| crystal | space group | system | method | remark | result |
|---|---|---|---|---|---|
| Sr$_{2}$CaSbBr$_{2}$Cl | P4/mmm | - | r2SCAN meta-GGA | - | wavenumber of the lowest-lying optical phonon at the Brillouin zone centre (negative if imaginary) 37.22 cm⁻¹ |
| V$_{7}$Cr | I4/mmm | - | r2SCAN meta-GGA | - | wavenumber of the lowest-lying optical phonon at the Brillouin zone centre (negative if imaginary) 148.2 cm⁻¹ |
| Mo$_{3}$Rh | Immm | - | HSE06 hybrid DFT | - | wavenumber of the lowest-lying optical phonon at the Brillouin zone centre (negative if imaginary) 79.84 cm⁻¹ |
| CdSc$_{3}$N | Pm-3m | on the lattice of MgSc3N | HSE06 hybrid DFT | - | wavenumber of the lowest-lying optical phonon at the Brillouin zone centre (negative if imaginary) 135.1 cm⁻¹ |
| CsKNaAs | P-3m1 | - | MACE-MPA-0 (machine-learned potential) | - | wavenumber of the lowest-lying optical phonon at the Brillouin zone centre (negative if imaginary) 30.00 cm⁻¹ |
| SrHgSi | P6$_{3}$/mmc | +0.8% uniaxial strain along [0001] | r2SCAN meta-GGA | - | wavenumber of the lowest-lying optical phonon at the Brillouin zone centre (negative if imaginary) 50.51 cm⁻¹ |
| ZrTiSnS$_{6}$ | P3m1 | +1% uniaxial strain along [11-20] | r2SCAN+D3(BJ) | - | wavenumber of the lowest-lying optical phonon at the Brillouin zone centre (negative if imaginary) 23.83 cm⁻¹ |
| Rb$_{3}$Bi$_{3}$Te$_{2}$SSe$_{3}$ | Cm | on the lattice of K3Bi3Te2SSe3 | HSE06 hybrid DFT | - | wavenumber of the lowest-lying optical phonon at the Brillouin zone centre (negative if imaginary) 39.16 cm⁻¹ |
| cubic boron arsenide | F-43m | +1.6% uniaxial strain along [110], other dimensions held | r2SCAN meta-GGA | - | wavenumber of the lowest-lying optical phonon at the Brillouin zone centre (negative if imaginary) 678.8 cm⁻¹ |
| KAgCu2Br4 | I222 | - | PET-OMat-S (machine-learned potential) | - | wavenumber of the lowest-lying optical phonon at the Brillouin zone centre (negative if imaginary) 31.46 cm⁻¹ |
| La$_{3}$GaO | P4/mmm | - | MACE-MPA-0 (machine-learned potential) | doubtful: it relaxed to a cell whose proportions differ from the given one's by over 8% | wavenumber of the lowest-lying optical phonon at the Brillouin zone centre (negative if imaginary) 69.28 cm⁻¹ |
| Mg6GaSn | P4/mmm | - | SevenNet-l3i5 (machine-learned potential) | - | wavenumber of the lowest-lying optical phonon at the Brillouin zone centre (negative if imaginary) 54.73 cm⁻¹ |
| Hf2Sn | Cmmm | -1% biaxial strain in the (100) plane | PET-OMat-S (machine-learned potential) | - | wavenumber of the lowest-lying optical phonon at the Brillouin zone centre (negative if imaginary) 83.67 cm⁻¹ |
| CaZrHf$_{2}$O$_{7}$ | C2 | -1% biaxial strain in the (001) plane | DFT (PBEsol) | - | wavenumber of the lowest-lying optical phonon at the Brillouin zone centre (negative if imaginary) 33.09 cm⁻¹ |
| MnTe2 | P-3m1 | on the lattice of VTe2 | BEEF-vdW | doubtful: it relaxed to a cell whose proportions differ from the given one's by over 8% | wavenumber of the lowest-lying optical phonon at the Brillouin zone centre (negative if imaginary) 91.19 cm⁻¹ |
| V$_{2}$SiMoC$_{4}$ | P3m1 | - | r2SCAN meta-GGA | - | wavenumber of the lowest-lying optical phonon at the Brillouin zone centre (negative if imaginary) 89.16 cm⁻¹ |
| Hg$_{4}$SSe$_{2}$Te | R3m | - | DFT (PBEsol) | - | wavenumber of the lowest-lying optical phonon at the Brillouin zone centre (negative if imaginary) 16.44 cm⁻¹ |
| L12 TiIr$_{3}$ | - | - | PET-OMAD-S (machine-learned potential) | - | wavenumber of the lowest-lying optical phonon at the Brillouin zone centre (negative if imaginary) 130.9 cm⁻¹ |
| Ti$_{3}$Ag$_{2}$Al | P4/mmm | - | EAM (force field) | - | wavenumber of the lowest-lying optical phonon at the Brillouin zone centre (negative if imaginary) 55.93 cm⁻¹ |
| Ti$_{2}$Nb$_{3}$ | R-3m | - | DFT (PBEsol) | - | wavenumber of the lowest-lying optical phonon at the Brillouin zone centre (negative if imaginary) 115.5 cm⁻¹ |
| Rb4I3BrF4 | Amm2 | +0.5% uniaxial strain along [001] | DFT (PBEsol) | - | wavenumber of the lowest-lying optical phonon at the Brillouin zone centre (negative if imaginary) 33.07 cm⁻¹; one-third of the trace of the high-frequency dielectric tensor 3.048; orientationally averaged refractive index in the long-wavelength limit 1.746 |
| SrCaAu$_{2}$Sn$_{2}$ | P-3m1 | - | DFT (PBEsol) | - | wavenumber of the lowest-lying optical phonon at the Brillouin zone centre (negative if imaginary) 35.27 cm⁻¹; e-ph resistivity at 300 K (I ∥ ab) 22.95 uOhm cm; c-axis electron-phonon resistivity at 300 K 33.87 uOhm cm; λ 0.315; electronic MFP λ$_{e}$ (T = 300 K) 10.50 nm |
| SrCa$_{3}$Ge$_{4}$ | Cm | +2% uniaxial strain along [100] | DFT (PBEsol) | - | wavenumber of the lowest-lying optical phonon at the Brillouin zone centre (negative if imaginary) 81.22 cm⁻¹ |
| Ta$_{5}$Mo | P-3m1 | - | EAM (force field) | - | wavenumber of the lowest-lying optical phonon at the Brillouin zone centre (negative if imaginary) 94.91 cm⁻¹ |
| Cs$_{2}$RbKF$_{4}$ | P2/m | - | PET-MAD-S 1.6+D3(BJ) (machine-learned potential) | - | wavenumber of the lowest-lying optical phonon at the Brillouin zone centre (negative if imaginary) 43.25 cm⁻¹ |
| Ca2Au2SeTeF2 | P4mm | - | SevenNet-0 (machine-learned potential) | - | wavenumber of the lowest-lying optical phonon at the Brillouin zone centre (negative if imaginary) -75.40 cm⁻¹ |
| ScIn$_{2}$N$_{3}$ | Immm | - | DFT (PBEsol) | - | wavenumber of the lowest-lying optical phonon at the Brillouin zone centre (negative if imaginary) 130.3 cm⁻¹; one-third of the trace of the high-frequency dielectric tensor 9.772; orientationally averaged refractive index in the long-wavelength limit 3.126 |
| MnFeZn$_{4}$ | P4/mmm | +1.6% uniaxial strain along [100] | r2SCAN meta-GGA | - | wavenumber of the lowest-lying optical phonon at the Brillouin zone centre (negative if imaginary) 87.05 cm⁻¹ |
| Y2Rh2Cu | Immm | - | DFT (PBEsol) | - | wavenumber of the lowest-lying optical phonon at the Brillouin zone centre (negative if imaginary) 100.5 cm⁻¹ |
| RbBaHgAs | F-43m | - | PET-OMAD-S (machine-learned potential) | - | wavenumber of the lowest-lying optical phonon at the Brillouin zone centre (negative if imaginary) 46.68 cm⁻¹ |
| BaAg$_{2}$SiS$_{2}$Te$_{2}$ | C2 | +2.4% biaxial strain in the (001) plane, other dimensions held | DFT (PBEsol) | - | wavenumber of the lowest-lying optical phonon at the Brillouin zone centre (negative if imaginary) -35.18 cm⁻¹ |
| BaKBiTe$_{3}$ | P2$_{1}$/m | - | PET-MAD-S 1.6 (machine-learned potential) | - | wavenumber of the lowest-lying optical phonon at the Brillouin zone centre (negative if imaginary) 24.76 cm⁻¹ |